DFT results

When AlCTi2 MAX phase is calculated with GGA-PBE, the volume of the conventional unit cell is 111.9 Å³, the number of formula units Z is 2 and the volume per atom is 13.99 Å³. We ran HISS on W2RhNi in Pmm2 and found that its unit-cell volume (Z = 1) is 54.54 Å³. We ran MACE-MPA-0 (machine-learned potential) on Al2Ba4NbO12Ta in #139 and found that its unit cell volume is 536.1 Å³, its number of formula units Z is 2 and its volume per atom is 13.40 Å³. We ran r²SCAN on Co2Si3 in #164 and found that its volume of the conventional unit cell (Z = 1) is 57.82 Å³. We ran GGA-PBEsol on LiZn4As3 in R-3m and found that its cell volume (hexagonal axes) is 444.5 Å³, its number of formula units Z is 3 and its volume per atom is 18.52 Å³. When Bi4PdRh in #10 is calculated with r²SCAN, the unit-cell volume (6 atoms) is 149.6 Å³. We ran r²SCAN on Ag2GeMgTe4 in #42 and found that its cell volume V is 1022 Å³, its number of formula units Z is 4 and its volume per atom is 31.93 Å³. We ran PET-OMat-S (machine-learned potential) on MgPtSn in P-62m and found that its volume of the conventional unit cell (9 atoms) is 175.9 Å³. We ran r2SCAN+D4 on C7H8S in #4 and found that its volume of the unit cell is 331.3 Å³ and its number of formula units Z is 2. We ran HSE on FrNb3O8 in #11 and found that its volume of the unit cell is 429.6 Å³, its number of formula units Z is 2 and its volume per atom is 17.90 Å³. We ran GGA-PBEsol on NiPdSi2 in #99 and found that its conventional cell volume is 50.79 Å³ and its number of atoms in the cell is 4. When Ca2Zn3 in Immm is calculated with GGA-PBEsol, the cell volume V (10 atoms) is 218.1 Å³.